DFT-r2SCAN gives Dy3Ru4Al12 (space group #194) a minimum Ru–Al interatomic distance of 2.38 Å and a minimum Dy–Al interatomic distance of 2.94 Å.

r²SCAN+U gives Sr3Co2CmO8 (space group #8) a minimum Co–O interatomic distance of 1.90 Å, a shortest Cm–O bond length of 2.37 Å and a minimum Sr–O interatomic distance of 2.43 Å.

r²SCAN+rVV10 predicts that Rb3Cd2Br3Cl4 (space group Immm) has a minimum Cd–Cl interatomic distance of 2.55 Å, a minimum Cd–Br interatomic distance of 2.72 Å, a minimum Rb–Cl interatomic distance of 3.20 Å and a minimum Rb–Br interatomic distance of 3.49 Å.

DFT-r2SCAN gives Ta2Al5Ge5 (space group #63) a minimum Al–Ge interatomic distance of 2.54 Å and a minimum Ta–Ge interatomic distance of 2.69 Å.

r²SCAN+rVV10 gives Cs2HgSb4S8 (space group #2) a minimum Sb–S interatomic distance of 2.38 Å, a minimum Hg–S interatomic distance of 2.46 Å and a minimum Cs–S interatomic distance of 3.43 Å.

r²SCAN+rVV10 predicts that Cs2ReOCl5 (space group #107) has a minimum Re–O interatomic distance of 1.68 Å, a minimum Re–Cl interatomic distance of 2.39 Å and a minimum Cs–Cl interatomic distance of 3.55 Å.

DFT-r2SCAN predicts that BaMgAg2In2 (space group P-3m1) has a minimum Ag–In interatomic distance of 2.77 Å, a minimum Mg–Ag interatomic distance of 3.03 Å and a minimum Ba–In interatomic distance of 3.66 Å.

r²SCAN+rVV10 predicts that Rb3K3MgI8 (space group R-3m) has a minimum Mg–I interatomic distance of 2.99 Å, a minimum K–I interatomic distance of 3.47 Å and a minimum Rb–I interatomic distance of 3.59 Å.